Calculations on hexagonal FeGe in P6/mmm with r2SCAN yield a resistivity times mean free path of 19.3 10⁻¹⁶ Ω m², a resistivity times mean free path, along the best axis of 16.2 10⁻¹⁶ Ω m², a resistivity times mean free path, along the worst axis of 31.6 10⁻¹⁶ Ω m² and a spin polarisation of the current, negative for the minority spin of 0.00 %.

With r2SCAN, we obtain for Ruddlesden-Popper Ba2ZrO4 in I4/mmm (-4.5% biaxial strain in the (001) plane, other dimensions held) a lowest optical phonon at the zone centre (negative if imaginary) of 104.0 cm⁻¹, a mean electronic relative permittivity of 4.243, a long-wavelength refractive index (mean over directions) of 2.060 and a birefringence (extraordinary less ordinary index) of 0.015.

Calculations on tetragonal strontium tungstate ([110] axis strained uniaxially by -1.5%) with HSE06+BSE yield a binding energy of the lowest direct exciton of 1.824 eV, an energy of the lowest bright exciton of 4.599 eV and a refractive index at 589 nm with excitons of 1.941. Experiment gives unstrained SrWO4 (scheelite, I41/a) a refractive index of 1.8947 (single crystal, at 589.3 nm, in the basal plane, minimum deviation prism).

Calculations on CuKSe in No. 194 with r2SCAN yield an energy above hull of 13 meV/atom, a cohesive energy of 3.23 eV/atom and a density of 4.18 g/cm³.

With HSE06, we obtain for AlAuTi in No. 189 a calculated band gap of 0.00 eV.

With LDA, we obtain for Ga2S3TeTl2 in No. 156 (1 GPa) (remark: without LO-TO splitting) a highest zone-center phonon of 283 cm⁻¹.

Calculations on InSi3Sr2Zn4 in No. 115 with r2SCAN yield a resistivity times mean free path along worst axis of 161 ×10⁻¹⁶ Ω m².

With RS-DDH, we obtain for CsKPtH2 in R3m (on the lattice of CsRbPtH2) a calculated smallest direct gap of 4.378 eV.

With r²SCAN+rVV10, we obtain for Im-3m Ta(110) on I-42d ZnSiAs2(101) (remark: this method failed a lab check: work of separation) a work of separation of 2.76 J/m².

Calculations on a neutral Al-on-Rh antisite in MgIrRhAl in F-43m (32-atom cell, from the pure elements) with PET-MAD-S 1.6 (machine-learned potential) yield a formation energy of 0.95 eV.

With r²SCAN+rVV10, we obtain for AuLa5Se8 in No. 82 (remark: has imaginary modes) a most imaginary phonon frequency of -81 cm-1, a highest phonon frequency of 208 cm-1 and a highest longitudinal phonon frequency at gamma of 208 cm-1.

With r2SCAN, we obtain for Mn2FeAlC in P4/mmm a states at the Fermi level of 0.32 per eV per atom.

Calculations on Ti8FeAu3 in P4/mmm with r2SCAN yield an absorption of a small sphere in water (400 to 700 nm) of 13 μm²/μm³ and an absorption of a small sphere in water (700 to 1350 nm) of 3.8 μm²/μm³.

With r²SCAN+D3(BJ), we obtain for NOF in P212121 (at 1.5 GPa) (remark: doubtful: it relaxed to a cell whose proportions differ from the given one's by over 8%) a lowest optical phonon at the zone centre (negative if imaginary) of 62.49 cm⁻¹.

Calculations on AgCuS4SiZn in No. 82 with HSE06 yield a calculated band gap of 2.87 eV.

With r2SCAN, we obtain for B4Ir4Pd in No. 2 an interband ε2 (0.5 eV) of 46, an interband ε2 (0.75 eV) of 38, an interband ε2 (1 eV) of 24, an interband ε2 (1.25 eV) of 21, an interband ε2 (1.5 eV) of 18 and an interband ε2 (2 eV) of 17.